Simulation summary

* Th2Al7 (Pbam): r2SCAN hyperbolic bandwidth 0.00 eV, ⟨ε_2^inter⟩ (800–2500 nm) 67
* Cu9Mg2Ca (R-3m): r2SCAN hyperbolic bandwidth 0.00 eV, ⟨ε_2^inter⟩ (800–2500 nm) 42
* Ga2Cu3Ca (P6/mmm): r2SCAN hyperbolic bandwidth 0.00 eV, ⟨ε_2^inter⟩ (800–2500 nm) 37
* Y2NiIr3Ga4 (P-4m2): r2SCAN hyperbolic bandwidth 0.00 eV, ⟨ε_2^inter⟩ (800–2500 nm) 40
* NiAuBi3 (P21/m): r2SCAN+rVV10 hyperbolic bandwidth 0.00 eV, ⟨ε_2^inter⟩ (800–2500 nm) 47
* Li4Au2InAl (P-4m2): r2SCAN hyperbolic bandwidth 0.00 eV, ⟨ε_2^inter⟩ (800–2500 nm) 23
* GaAl3 (Pmmm): r2SCAN hyperbolic bandwidth 0.00 eV, ⟨ε_2^inter⟩ (800–2500 nm) 56
* NiMgGe (I4/mmm): r2SCAN hyperbolic bandwidth 0.00 eV, ⟨ε_2^inter⟩ (800–2500 nm) 24
* Zn6Pt4La (P-6m2): r2SCAN hyperbolic bandwidth 0.00 eV, ⟨ε_2^inter⟩ (800–2500 nm) 67
* Al2Zn3Ag2 (C2/m): r2SCAN hyperbolic bandwidth 0.00 eV, ⟨ε_2^inter⟩ (800–2500 nm) 58
* Ir2RuSc3 (P-3m1): r2SCAN hyperbolic bandwidth 0.00 eV, ⟨ε_2^inter⟩ (800–2500 nm) 22
* AuCu2Sc3 (P-3m1): r2SCAN hyperbolic bandwidth 0.00 eV, ⟨ε_2^inter⟩ (800–2500 nm) 21
* TmRhAl (Pnma): r2SCAN hyperbolic bandwidth 0.00 eV, ⟨ε_2^inter⟩ (800–2500 nm) 37
* BiCuSrAs (P4/nmm): r2SCAN+rVV10 hyperbolic bandwidth 0.99 eV, ⟨ε_2^inter⟩ (800–2500 nm) 11
* Sc4PdPt2Zn (R-3m): r2SCAN hyperbolic bandwidth 0.00 eV, ⟨ε_2^inter⟩ (800–2500 nm) 26
* Rh2Mg9Ca3 (Immm): r2SCAN hyperbolic bandwidth 0.00 eV, ⟨ε_2^inter⟩ (800–2500 nm) 41
* AlLa5S4 (I4/m): r2SCAN+rVV10 hyperbolic bandwidth 0.00 eV, ⟨ε_2^inter⟩ (800–2500 nm) 22
* Zr3C2Bi (P6_3/mmc): r2SCAN hyperbolic bandwidth 0.00 eV, ⟨ε_2^inter⟩ (800–2500 nm) 31
* Pt2ZnAl2 (P-3m1): r2SCAN hyperbolic bandwidth 0.00 eV, ⟨ε_2^inter⟩ (800–2500 nm) 15
* Zn7AuPt2 (P3m1): r2SCAN hyperbolic bandwidth 0.00 eV, ⟨ε_2^inter⟩ (800–2500 nm) 55
* Zn5PtRh4 (P4/mmm): r2SCAN hyperbolic bandwidth 0.00 eV, ⟨ε_2^inter⟩ (800–2500 nm) 21
* NbMgSc (P4/nmm): r2SCAN hyperbolic bandwidth 0.00 eV, ⟨ε_2^inter⟩ (800–2500 nm) 50
* InRhHf (Cmcm): r2SCAN hyperbolic bandwidth 0.00 eV, ⟨ε_2^inter⟩ (800–2500 nm) 42
* Mg7La2 (R-3m): r2SCAN hyperbolic bandwidth 0.00 eV, ⟨ε_2^inter⟩ (800–2500 nm) 45
* Zn5Ca2Ge3 (P-4m2): r2SCAN hyperbolic bandwidth 0.00 eV, ⟨ε_2^inter⟩ (800–2500 nm) 32
* Hf2ZrSn (P4/mmm): r2SCAN hyperbolic bandwidth 0.00 eV, ⟨ε_2^inter⟩ (800–2500 nm) 45
* Nb6Mo2Ga (P-3m1): r2SCAN hyperbolic bandwidth 0.00 eV, ⟨ε_2^inter⟩ (800–2500 nm) 75
* Sn3PtCa3Ge2 (P-62m): r2SCAN hyperbolic bandwidth 0.00 eV, ⟨ε_2^inter⟩ (800–2500 nm) 25
* InCuZr2 (P4/mmm): r2SCAN hyperbolic bandwidth 0.00 eV, ⟨ε_2^inter⟩ (800–2500 nm) 45
* CuNi2Sc6 (Immm): r2SCAN hyperbolic bandwidth 0.00 eV, ⟨ε_2^inter⟩ (800–2500 nm) 41
* PtV2Ti (P4_2/mmc): r2SCAN hyperbolic bandwidth 0.00 eV, ⟨ε_2^inter⟩ (800–2500 nm) 63
* AuNiLa (P2_1/c): r2SCAN hyperbolic bandwidth 0.00 eV, ⟨ε_2^inter⟩ (800–2500 nm) 35